| Crystal | Space group | Case | Method | Remark | Result |
|---|---|---|---|---|---|
| R-3m Ti8C5(01-12) on Fm-3m NaBr(100) | - | - | r2SCAN+rVV10 | - | shortest interatomic distance across the interface 2.67 angstrom; interface dipole potential 1.65 eV |
| monoclinic intermetallic Sr4Mg3Ir2 | C2/m, No. 12 | - | r2SCAN | - | average net Bader charge per Sr atom 1.10 e; average net Bader charge per Mg atom 0.70 e; average net Bader charge per Ir atom -3.25 e |
| SiO2(001) [P4_12_12] grown on TeO2(100) | - | - | r2SCAN+rVV10 | - | shortest interatomic distance across the interface 1.63 angstrom |
| cubic Ag3TaSe4 (silver tantalum selenide) | P-43m, No. 215 | - | r2SCAN+rVV10 | - | electric field gradient Vzz at Ag -4.31 ×10²¹ V/m²; EFG asymmetry parameter η at the Ag site 0.00; electric field gradient Vzz at Ta 0.00 ×10²¹ V/m²; electric field gradient Vzz at Se -4.55 ×10²¹ V/m²; EFG asymmetry parameter η at the Se site 0.00 |
| hexagonal TiNi2Si (titanium nickel silicide) | P6_3/mmc, No. 194 | - | PET-OMat-S (machine-learned potential) | - | incompressibility 186 GPa |
| orthorhombic intermetallic La6In5Sn | Cmmm, No. 65 | - | r2SCAN | - | C11 85.6 GPa; C12 19.3 GPa; C13 49.3 GPa; C22 84.0 GPa; C23 48.4 GPa; C33 54.8 GPa |
| tetragonal AgCuInGaTe4 | I-4, No. 82 | Sn_In | r2SCAN+rVV10 with HSE06 band edges | - | ZPL (h⁺ capture at q = 0) 0.68 eV; Franck–Condon shift for hole capture at charge 0 0.15 eV; average vibrational quantum for hole capture by a center of charge 0 15 meV; Huang–Rhys factor (lower bound) for hole capture in the 0 charge state 10.0; classical hole capture barrier (q = 0) 0.45 eV; luminescence peak if a centre of charge 0 captures a hole radiatively 0.52 eV |
| Be2Si2As3P | C2 | (11-1) surface, ending in BeSiAsP over BeAs, from the bulk band edges | r2SCAN | - | surface electron affinity χ 4.1 eV |
| orthorhombic intermetallic Ni8InSn2 | Immm, No. 71 | (001) face, 16.4 Å thin film | HSE06 | - | calculated E_gap 0.0 eV |
| NbVGa2 | P4/mmm | - | r2SCAN | - | Nb 4d PDOS at EF (states/eV/Nb atom) 0.50; V 3d PDOS at EF (states/eV/V atom) 0.83; Ga 4s PDOS at EF (states/eV/Ga atom) 0.023; Ga 4p PDOS at EF (states/eV/Ga atom) 0.098 |
| Li2ZnHfO4 | I-4m2 | - | r2SCAN | - | energy above the ground-state hull 46 meV/atom; atomization energy per atom 5.41 eV atom⁻¹; density 6.78 g/cm3; ΔHf (incl. SOC) -2.617 eV atom⁻¹ |
| orthorhombic Se (elemental selenium) | C222_1, No. 20 | - | r2SCAN+rVV10 | - | energy separation ΔE to the next valence band 0.00 eV |
| monoclinic Cu2Sn2Cl7 (copper tin chloride) | C2/m, No. 12 | - | r2SCAN+rVV10 | - | atomic volume 26 Å3/atom |
| monoclinic Rb2PuO2F4 | C2/m, No. 12 | - | r2SCAN | - | me* (DOS) 21 m_0; conduction-band effective DOS at room temperature 2.4e+21 per cm³; energy distance to the next-lowest conduction band with the same spin orientation 0.25 eV; exchange splitting between the conduction band minima of the two spin channels 0.36 eV; m*_DOS,h 21 m_0; effective density of states in the valence band at room temperature 2.4e+21 per cm³ |
| Rb4H4Te2O10·10H2O | P-1 | holes | HSE06 + SOC | The holes are so heavy that they may hop rather than move in bands, which the calculation assumes | absolute Seebeck coefficient S(T = 300 K) at doping level N = 1e+18 cm⁻³ 751 uV/K; absolute Seebeck coefficient S(T = 300 K) at doping level N = 1e+19 cm⁻³ 552 uV/K; absolute Seebeck coefficient S(T = 300 K) at doping level N = 1e+20 cm⁻³ 354 uV/K; absolute Seebeck coefficient S(T = 300 K) at doping level N = 1e+21 cm⁻³ 155 uV/K |
| monoclinic Cu2HgSiSTe3 | Cm, No. 8 | As_Te (site 1 of 2), 1 out of 12 | PBEsol | - | substitution energy E_sub 0.5 eV |